First-principles data

When Y3Mg4Ni4 in Immm is calculated with DFT (r2SCAN), the nearest-neighbour Mg–Ni distance is 2.60 Å, the Ni–Ni nearest-neighbor distance is 2.61 Å and the nearest-neighbour Y–Ni distance is 2.86 Å.